{"compound": "orthorhombic O5TiY2", "system": "chlorine on the oxygen site, 4c site (0.49, 0.25, 0.11), most favorable growth conditions for this defect", "method": "r²SCAN with HSE06 band edges", "remark": "further charges may be stable", "E_f(q = +1, EF = E_VBM) [eV]": -2.53, "E_f(q = 0, EF = E_VBM) [eV]": 1.77}
{"compound": "CuOSbSe2Sr", "space_group": "#11", "system": "nitrogen on the selenium site, Wyckoff site 2e at 0.58, 0.25, 0.71, growth conditions giving the lowest defect formation energy", "method": "r²SCAN with HSE06 band edges", "E_f(q = 0, EF = E_VBM) [eV]": 3.03, "E_f(q = -1, EF = E_VBM) [eV]": 3.09}
{"compound": "barium hexafluoroplumbate(IV)", "space_group": "#148", "system": "native fluorine interstitial, in the growth environment that most promotes this defect", "method": "r²SCAN with HSE06 band edges", "E_f(q = +1, EF = E_VBM) [eV]": 0.55, "E_f(q = 0, EF = E_VBM) [eV]": 2.21, "E_f(q = -1, EF = E_VBM) [eV]": 4.76}
{"compound": "Pb4O(BO3)(PO4)", "space_group": "P21/c", "system": "Pb vacancy, site 4e at 0.27 0.51 0.77, in the growth that favours it most", "method": "r²SCAN with HSE06 band edges", "remark": "further charges may be stable", "E_f(q = 0, EF = E_VBM) [eV]": 2.86, "E_f(q = -2, EF = E_VBM) [eV]": 4.74, "E_f(q = -3, EF = E_VBM) [eV]": 8.43, "E_f(q = -4, EF = E_VBM) [eV]": 12.50}
{"compound": "brannerite cadmium metavanadate", "system": "nickel on the vanadium site, in the growth environment that most promotes this defect", "method": "r²SCAN with HSE06 band edges", "E_f(q = +3, EF = E_VBM) [eV]": 2.44, "E_f(q = +2, EF = E_VBM) [eV]": 1.54, "E_f(q = +1, EF = E_VBM) [eV]": 1.96, "E_f(q = 0, EF = E_VBM) [eV]": 3.48, "E_f(q = -1, EF = E_VBM) [eV]": 5.32, "E_f(q = -2, EF = E_VBM) [eV]": 7.66}
{"compound": "Y3ScO6", "space_group": "Ia-3", "system": "interstitial H, in the growth that favours it most", "method": "r²SCAN with HSE06 band edges", "remark": "further charges may be stable", "E_f(q = +1, EF = E_VBM) [eV]": -2.04, "E_f(q = -1, EF = E_VBM) [eV]": 4.82}
{"compound": "barium disulfide", "space_group": "#15", "system": "nitrogen on the sulfur site, in the growth environment that most promotes this defect", "method": "r²SCAN+rVV10 with HSE06 band edges", "E_f(q = +1, EF = E_VBM) [eV]": 2.78, "E_f(q = 0, EF = E_VBM) [eV]": 3.75, "E_f(q = -1, EF = E_VBM) [eV]": 5.63}
{"compound": "C-type lutetium sesquioxide", "system": "zirconium on the lutetium site, 8a (0, 0, 0), allowed μi giving the lowest defect ΔHf", "method": "r²SCAN with HSE06 band edges", "remark": "further charges may be stable", "E_f(q = +1, EF = E_VBM) [eV]": -4.16, "E_f(q = 0, EF = E_VBM) [eV]": 0.22, "E_f(q = -1, EF = E_VBM) [eV]": 5.93}
{"compound": "α-quartz silicon(IV) oxide", "space_group": "#154", "system": "nitrogen interstitial defect, in the growth environment that most promotes this defect", "method": "r²SCAN with HSE06 band edges", "remark": "further charges may be stable", "E_f(q = +1, EF = E_VBM) [eV]": 3.33, "E_f(q = 0, EF = E_VBM) [eV]": 5.54, "E_f(q = -1, EF = E_VBM) [eV]": 10.27, "E_f(q = -2, EF = E_VBM) [eV]": 17.02, "E_f(q = -3, EF = E_VBM) [eV]": 22.75}
{"compound": "chalcopyrite silver selenogallate", "system": "native silver interstitial, in the growth environment that most promotes this defect", "method": "r²SCAN+rVV10 with HSE06 band edges", "E_f(q = +1, EF = E_VBM) [eV]": 0.36, "E_f(q = 0, EF = E_VBM) [eV]": 1.79}
{"compound": "antifluorite dipotassium hexachloroplatinate", "space_group": "#225", "system": "barium on the potassium site, in equilibrium with the host's decomposition products", "method": "r²SCAN+rVV10 with HSE06 band edges", "remark": "further charges may be stable", "E_f(q = +1, EF = E_VBM) [eV]": -1.81, "E_f(q = 0, EF = E_VBM) [eV]": 0.34}
{"compound": "low-temperature monoclinic BaBiO3", "space_group": "P21/c", "system": "O vacancy, site 4e at 0.21 0.73 0.46, in the growth that favours it most", "method": "r²SCAN with HSE06 band edges", "remark": "further charges may be stable", "E_f(q = +2, EF = E_VBM) [eV]": -0.25, "E_f(q = 0, EF = E_VBM) [eV]": 0.70, "E_f(q = -2, EF = E_VBM) [eV]": 2.55}
{"compound": "AgK2O9Sb3", "space_group": "#201", "system": "antisite silver on the potassium sublattice, in the growth environment that most promotes this defect", "method": "r²SCAN with HSE06 band edges", "E_f(q = 0, EF = E_VBM) [eV]": 0.28}
{"compound": "chalcopyrite silver gallium ditelluride", "system": "hydrogen interstitial defect, in the growth environment that most promotes this defect", "method": "r²SCAN+rVV10 with HSE06 band edges", "E_f(q = +1, EF = E_VBM) [eV]": 1.28, "E_f(q = -1, EF = E_VBM) [eV]": 2.57}
{"compound": "2H-stannic sulfide", "space_group": "#164", "system": "native tin interstitial, in the growth environment that most promotes this defect", "method": "r²SCAN+rVV10 with HSE06 band edges", "remark": "further charges may be stable", "E_f(q = +4, EF = E_VBM) [eV]": -4.16, "E_f(q = +3, EF = E_VBM) [eV]": -3.13, "E_f(q = +2, EF = E_VBM) [eV]": -2.05, "E_f(q = 0, EF = E_VBM) [eV]": 1.85}
{"compound": "Al2SiTe", "space_group": "#122", "system": "manganese on the aluminum site, in the growth environment that most promotes this defect", "method": "r²SCAN+rVV10 with HSE06 band edges", "remark": "further charges may be stable", "E_f(q = +1, EF = E_VBM) [eV]": 1.97, "E_f(q = 0, EF = E_VBM) [eV]": 1.84, "E_f(q = -1, EF = E_VBM) [eV]": 2.62}